Calculated properties

| Compound | Space group | Functional | Result |
|---|---|---|---|
| Pd$_{3}$Au$_{8}$ | C2/m | DFT (r2SCAN) | unit cell volume (22 atoms) 368.3 Å³ |
| LaAgMoWO$_{8}$ | I$\bar{4}$ | PET-OMAD-S (machine-learned potential) | unit-cell volume (Z = 2) 334.5 Å³ |
| orthorhombic perovskite BaZrS$_{3}$ | - | r2SCAN+rVV10 | unit-cell volume 497.2 Å³; number of atoms in the cell 20 |
| MoOs3 | Pmmn | hybrid DFT (HSE06) | unit cell volume 113.3 Å³; number of formula units Z 2 |
| Pb2NbHfO6 | P4/mmm, No. 123 | SevenNet-l3i5 (machine-learned potential) | volume of the conventional unit cell (Z = 1) 141.7 Å³ |
| ordered W$_{0.75}$Mo$_{0.25}$Si$_{2}$ | Cmmm | MACE-MPA-0 (machine-learned potential) | unit cell volume (24 atoms) 324.5 Å³ |
| skutterudite EuRu$_{4}$Sb$_{12}$ | - | DFT (LDA) | cell volume 780.3 Å³; number of atoms in the cell 34; volume per atom 22.95 Å³ |
| KLiCdS$_{2}$ | P2/c | DFT (LDA) | conventional cell volume (Z = 2) 237.5 Å³ |
| LaNiAu$_{2}$ | Cmcm | DFT-PBEsol | conventional cell volume (Z = 4) 305.2 Å³ |
| BAl$_{3}$N$_{4}$ | Pm | DFT-PBEsol | cell volume V 74.70 Å³; number of atoms in the cell 8 |
| ordered Zr$_{0.75}$Ti$_{0.25}$TaGe | Amm2 | PET-OMat-S (machine-learned potential) | cell volume (24 atoms) 442.4 Å³; volume per atom 18.43 Å³ |
| Lu$_{6}$As$_{2}$Sb$_{3}$Bi | C2/m | DFT-PBEsol | cell volume 615.5 Å³; number of atoms in the cell 24; volume per atom 25.64 Å³ |
| Ta2Mo | Fmmm | DFT-PBE | unit cell volume (12 atoms) 208.8 Å³; volume per atom 17.40 Å³ |
| Ba$_{2}$CuNiGe$_{6}$ | Amm2 | DFT (r2SCAN) | unit-cell volume (Z = 2) 414.9 Å³ |
| InAlGa2P3As | Pm | DFT (r2SCAN) | conventional cell volume (8 atoms) 178.0 Å³; volume per atom 22.25 Å³ |
| 3C-Ag | - | SCC-DFTB (tight binding) | conventional cell volume (4 atoms) 77.07 Å³; volume per atom 19.27 Å³ |